Computed values

Crystal; Space group; Case; Theory; Remark; Result
C11H11N3O7; P-1; -; r2SCAN+rVV10; -; hole mass (at 15° from b) 43 m_e
KSmF4; Pnma; at 300 K; r2SCAN; -; "cubic forces at classical thermal displacements percent of harmonic 19; four phonon percent of heat carrying phonons scattering 6; tunnelling percent of conductivity 12"
ZnCdP4; Pc; +1.5% shear strain between [010] and [001]; PBEsol; -; "lowest optical phonon at the zone centre (negative if imaginary) 65.83 cm⁻¹; mean electronic relative permittivity 10.28; long-wavelength refractive index (mean over directions) 3.205"
half-Heusler ScPtSb (110) surface; -; slab: large; the study of adsorption in HSE06+D4 (starting from r2SCAN's structures); -; adsorption energy of CO by HSE06+D4 -1.60 eV
BaZn2Al; R3m; neutral Ba vacancy, 32-atom cell, from the pure elements; WC; doubtful: it includes the strain energy of another functional's geometry; defect formation energy 2.6 eV
K2MgP2S6; P2_1/c; -; r2SCAN+rVV10; -; "electron density of states mass 1.7 m_e; effective density of conduction states at 300 K 5.4e+19 per cm³; distance to the next conduction band 0.10 eV; hole mass 1.8 m_e; hole density of states mass 4.1 m_e; effective density of valence states at 300 K 2.1e+20 per cm³"
double perovskite NaCa2IO6; -; -; r2SCAN; -; "percent change of axes for 1 percent of volume (a) 0.30; percent change of axes for 1 percent of volume (b) 0.28; percent change of axes for 1 percent of volume (c) 0.40"
chalcostibite CuSbS2; Pnma; -; PBEsol; -; mean electron mass 0.73 m_e
C2Cl2FNS; P2_12_12_1; under biaxial strain of +1.2% in the (001) plane; r2SCAN+rVV10; -; mean electron mass 2.54 m_e
BaLaCuTe2Se; Cmcm; -; r2SCAN+rVV10; -; "mean Bader basin volume (Ba) 28.0 Å³; mean Bader basin volume (La) 22.1 Å³; mean Bader basin volume (Cu) 16.7 Å³; mean Bader basin volume (Te) 42.4 Å³; mean Bader basin volume (Se) 32.5 Å³"
TiCr3Ga2C2; P3m1; -; r2SCAN; -; "shear modulus 99.0 GPa; Young's modulus 240 GPa; Poisson ratio 0.21; density 6.19 g/cm³; hydrostatic bulk modulus 137 GPa; universal anisotropy index 0.02"
Ga0.75V0.25N; P6_3mc; random solid solution; r2SCAN; -; "mixing energy 125.4 meV/atom; interaction parameter 1.337 eV per shared site; density 5.67 g/cm³; volume above Vegard's law 4.1 %"
NbPd5Al; P4/mmm; -; r2SCAN; -; volume 16 Å³/atom
La3Mg7Rh4; C2/m; -; r2SCAN; -; "electrons per atom (filled shells, La 5d) 2.5; band centre from the Fermi level (filled shells, La 5d) -2.19 eV; electrons per atom (filled shells, La 4f) 0.2; band centre from the Fermi level (filled shells, La 4f) -1.62 eV; electrons per atom (filled shells, Rh 4d) 8.7; band centre from the Fermi level (filled shells, Rh 4d) -2.22 eV"
Ba4Nb2O9; P63/m; K on Ba's site, site 4f at 1/3 2/3 0.14, in the growth that favours it most; r2SCAN with HSE06 band edges; further charges may be stable; formation energy with Fermi level in mid gap -0.34 eV
Ca3Ni4Si2; C2/m; -; r2SCAN; metallic, and in good metals electrons carry most of the heat; "bulk over shear modulus 2.26; longitudinal sound speed 5.41 km/s; transverse sound speed 2.85 km/s; mean sound speed 3.19 km/s; Debye temperature 364 K; minimum lattice thermal conductivity 0.91 W/(m K)"
Bi2STeI2; P3m1; -; HSE06+D3; -; lowest optical phonon at the zone centre (negative if imaginary) 15.34 cm⁻¹
SrCoPuO5; C2/c; -; r2SCAN+U; -; theoretical band gap 1.0 eV
Cs3Ca2PaO6; C2/m; -; r2SCAN; -; "electron density of states mass 1.9 m_e; effective density of conduction states at 300 K 6.7e+19 per cm³; distance to the next conduction band 0.45 eV; hole mass 3.7 m_e; hole density of states mass 6.0 m_e; effective density of valence states at 300 K 3.6e+20 per cm³"
kyawthuite (BiSbO4); C2/c; (11-1) surface, top layer O, then Bi and O; r2SCAN; -; tensile surface stress averaged over directions 0.0 N/m
SrLa5Al3; P6_3/mcm; -; r2SCAN; -; "electrons per atom (filled shells, La 5d) 2.3; band centre from the Fermi level (filled shells, La 5d) -1.32 eV; electrons per atom (filled shells, La 4f) 0.1; band centre from the Fermi level (filled shells, La 4f) -0.82 eV; electrons per atom (filled shells, Al 3p) 2.3; band centre from the Fermi level (filled shells, Al 3p) -1.20 eV"
Fe2MoAl (110) surface; Fm-3m; top layer Fe2MoAl, then Fe2MoAl; r2SCAN; -; tensile surface stress averaged over directions 2.0 N/m
β-K2CO3; C2/c; conduction electrons; r2SCAN with spin–orbit coupling; -; "highest power factor over relaxation time (300 K) 3.3 ×10¹⁰ W/(m K² s); highest power factor over relaxation time (600 K) 9.0 ×10¹⁰ W/(m K² s); highest power factor over relaxation time (900 K) 16 ×10¹⁰ W/(m K² s)"
Sr3Ag2Al7; R-3m; -; r2SCAN; -; "electrons per atom (filled shells, Ag 4d) 9.8; band centre from the Fermi level (filled shells, Ag 4d) -5.56 eV; electrons per atom (filled shells, Al 3p) 2.5; band centre from the Fermi level (filled shells, Al 3p) -2.66 eV"
Sr3MgN; R-3m; F_N, 1/7 substitution; r2SCAN+D4; -; substitution energy -5.3 eV
Nb3P; P4_2/n; -; r2SCAN; -; bulk modulus 204 GPa
crystalline HfWC2 gate on a-HfO2; -; -; r2SCAN with HSE06 band edges; "a learned potential made the glass; doubtful"; hole barrier 3.899 eV
Ga3O3N; P1; -; r2SCAN; -; "electron mass (at 8° from [1−1−1]) 0.27 m_e; electron mass (across that direction) 0.28 m_e"
LaMnSi2; Cmcm; -; r2SCAN; -; "colour CIELAB (L*) 77; colour CIELAB (a*) 0.00; colour CIELAB (b*) 3; colour CIELAB (C*) 3"
chalcopyrite CuAlSe2; -; Al_Se; r2SCAN with HSE06 band edges; -; emission width at 300 K (electron capture at charge +1) 0.24 eV
Fe2CoAlC; P4/mmm; -; r2SCAN; -; "shear modulus 91.2 GPa; Young's modulus 232 GPa; Poisson ratio 0.27; density 6.43 g/cm³; hydrostatic bulk modulus 171 GPa; universal anisotropy index 0.57"
Ba2ScAlTe5; Cmc2_1; -; r2SCAN+rVV10; -; "hole mass (along b) 0.48 m_e; hole mass (along c) 1.4 m_e; hole mass (along a) 1.6 m_e"